Calculated properties

| compound | space group | case | functional | result |
|---|---|---|---|---|
| Mn3Ti3Sn2O16 | Cm, #8 | - | r2SCAN+U | elastic stiffness C11 269 GPa; elastic stiffness C12 88.9 GPa; elastic stiffness C13 84.3 GPa; elastic stiffness C22 284 GPa; elastic stiffness C23 82.0 GPa; elastic stiffness C33 194 GPa |
| CaCO3 | P321 | holes | r2SCAN with spin–orbit coupling | Seebeck coefficient at 900 K and a carrier concentration of 1e+18 cm⁻³ 862 μV/K; Seebeck coefficient at 900 K and a carrier concentration of 1e+19 cm⁻³ 664 μV/K; Seebeck coefficient at 900 K and a carrier concentration of 1e+20 cm⁻³ 465 μV/K; Seebeck coefficient at 900 K and a carrier concentration of 1e+21 cm⁻³ 266 μV/K |